Computed values

According to r2SCAN, CoBiAs in P21/c, no. 14 has a real part ε1 of the complex permittivity for 633 nm light of 17 and a dielectric loss factor ε″ at 633 nm wavelength of 33.
According to r2SCAN+rVV10, Ge3C3Sb2 in P3m1, no. 156 has a theoretical density of 6.34 g/cm3, an energy relative to competing phases of 603 meV atom⁻¹, a cohesive energy of 4.51 eV/atom and a DOS(EF) of 0.17 per eV per atom.
At the r2SCAN level, La2CuAuAl6 in P4mm shows an imaginary part of the dielectric constant due to interband transitions at 0.5 eV of 25, an imaginary part of the dielectric constant due to interband transitions at 0.75 eV of 54, an imaginary part of the dielectric constant due to interband transitions at 1 eV of 36, an imaginary part of the dielectric constant due to interband transitions at 1.25 eV of 33, an imaginary part of the dielectric constant due to interband transitions at 1.5 eV of 28 and an imaginary part of the dielectric constant due to interband transitions at 2 eV of 24.
According to r2SCAN, YMg4Ag5 in P4/mmm has an absorption cross section per unit volume of a small sphere in water from 400 to 700 nm of 22 μm²/μm³ and an absorption cross section per unit volume of a small sphere in water from 700 to 1350 nm of 3.2 μm²/μm³.
At the r2SCAN level, YbPb in P4/mmm, no. 123 shows a N_5d(EF) of Yb in states/(eV·Yb atom) of 0.28, a N_4f(EF) of Yb in states/(eV·Yb atom) of 0.55, a N_6s(EF) of Pb in states/(eV·Pb atom) of 0.058 and a N_6p(EF) of Pb in states/(eV·Pb atom) of 0.36.
At the r2SCAN+rVV10 level, SrCuBi in P63/mmc, no. 194 (remark: may be too low, without LO-TO splitting) shows a phonon cutoff frequency of 170 cm-1.
According to r2SCAN with spin–orbit coupling, WSeS in P-3m1 (remark: The undoped crystal's own electrons and holes change the coefficient by 10 μV/K or more up to 10¹⁸ per cm³ at 900 K, and the second set's often at heavier doping and lower temperature too. Those values hang on the gap, and on giving electrons and holes the same relaxation time. r2SCAN usually makes a gap too narrow. HSE06 gives these bands a gap of 1.33 eV) has an intrinsic Seebeck coefficient at 600 K of -206 μV K⁻¹ and an intrinsic Seebeck coefficient at 900 K of -151 μV K⁻¹.
According to TM, ordered In0.2Al0.8Sb0.2As0.8 in Imm2, no. 44 (+1% biaxial strain in the (001) plane) has an elastic strain energy of 1.400 meV atom⁻¹ and an average in-plane stress (σxx + σyy)/2 (tensile > 0) of 0.909 GPa.
At the r2SCAN level, Sc4SnAsSe2 in P2/m, no. 10 shows a plasma energy of 3.58 eV, a Fermi velocity vF (rms) of 6.03 ×10⁵ m/s, a ρλ of 23.3 ×10⁻¹⁶ Ω m², a minimum plasma frequency of 3.51 eV, a plasma frequency along the direction where it is highest of 3.62 eV and a ρ0λ along the best axis of 22.5 ×10⁻¹⁶ Ω m².
According to PET-OMat-S (machine-learned potential), VTiSn2C4 in P3m1 (on the lattice of HfTiSn2C4) has a lowest q = 0 optical phonon frequency ν_opt (minus sign if imaginary) of 54.85 cm-1.
According to r2SCAN+rVV10, RbTlSe5 in Cm, no. 8 has an effective mass of holes in the b direction of 0.38 mₑ, an effective hole mass along a direction tilted 12° from the normal to the a–b plane of 0.51 mₑ and a hole effective mass mh* at 12° from [100] of 1.5 mₑ.
At the r2SCAN level, Sc3CuGa5 in P-62m, no. 189 shows an imaginary part of the dielectric constant due to interband transitions at 0.5 eV of 41, an imaginary part of the dielectric constant due to interband transitions at 0.75 eV of 34, an imaginary part of the dielectric constant due to interband transitions at 1 eV of 26, an imaginary part of the dielectric constant due to interband transitions at 1.25 eV of 27, an imaginary part of the dielectric constant due to interband transitions at 1.5 eV of 28 and an imaginary part of the dielectric constant due to interband transitions at 2 eV of 23.
Experiment gives TeCl4 (C2/c) a formation enthalpy of -312.84 kJ/mol (298.15 K, heat of solution). According to r2SCAN+rVV10, TeCl4 in C2/c has an enthalpy of formation of -0.80 eV/atom.
At the r2SCAN with HSE06 band edges level, a chlorine-on-oxygen substitution (Cl_{O}) in spinel ZnRh2O4 shows a N_unpaired (q = +1) of 0.00, a N_unpaired (q = 0) of 1 and a N_unpaired (q = -1) of 2.
According to r2SCAN, Sc5Ir4Cu in P4/mmm, no. 123 has a plasma energy of 4.26 eV, a Fermi velocity vF (rms) of 6.30 ×10⁵ m/s, a ρλ of 18.3 ×10⁻¹⁶ Ω m², a minimum plasma frequency of 4.22 eV, a plasma frequency along the direction where it is highest of 4.34 eV and a ρ0λ along the best axis of 15.9 ×10⁻¹⁶ Ω m².
According to r2SCAN+rVV10, Ag5PTe4Br2 in Amm2, no. 38 has a principal EFG component Vzz at the P site of -1.10 ×10²¹ V/m², a quadrupole asymmetry parameter for phosphorus of 0.24, a principal EFG component Vzz at the Br site of -11.7 ×10²¹ V/m², a quadrupole asymmetry parameter for bromine of 0.08, a magnitude of e²qQ/h at the Br site of 87.6 MHz and a maximum bromine nuclear quadrupole resonance (NQR) frequency of 43.8 MHz.
According to r2SCAN+U, MgNi2IrO6 in R3, no. 146 has a vib. free energy (50 K) of 70 meV atom⁻¹, a vib. free energy (100 K) of 69 meV atom⁻¹, a vib. free energy (200 K) of 62 meV atom⁻¹, a vib. free energy (298 K) of 48 meV atom⁻¹, a vib. free energy (600 K) of -30 meV atom⁻¹ and a vib. free energy (1000 K) of -189 meV atom⁻¹.
According to r2SCAN+rVV10, monolayer HfS2 on Cd(0001) has an unrelaxed W_sep of 0.481 J/m2, an interfacial spacing of 3.03 Å, a WF of the contact of 4.05 eV and a vacuum level with the sheet relative to that without it of 1.00 eV.
According to HSE06, Tl3U3ZrS8 in R-3m has a calculated band gap in one spin channel of 2.29 eV.
According to HSE06, Sr3ScInSb4 in Pnnm, no. 58 has a calculated smallest direct gap of 0.92 eV and a theoretical density of 5.03 g/cm3.
At the r2SCAN+rVV10 level, Tl4Bi3SbSe8 in R-3m shows a hull distance of 2 meV atom⁻¹, a cohesive energy of 3.07 eV/atom, a theoretical density of 7.82 g/cm3 and a formation energy with SOC of -0.389 eV/atom.
At the HSE06 level, GeNbTe in P4/nmm shows a calculated band gap of 0.00 eV.
At the r2SCAN+rVV10 shifted to the HSE06 gap level, C6H15SSb in P31c, no. 159 shows an ordinary refractive index at 589 nm of 1.75 and a refractive index nc at 589 nm of 1.82.
At the PBEsol+DMFT level, a copper-on-indium substitution (Cu_{In}) (site 1 of 2) in monoclinic InVO4 in C2/m, no. 12 (1 in 4) shows a largest paramagnetic-state d-shell local moment at long times of 1.676 μB and a maximum equal-time d-shell moment of 1.754 μB.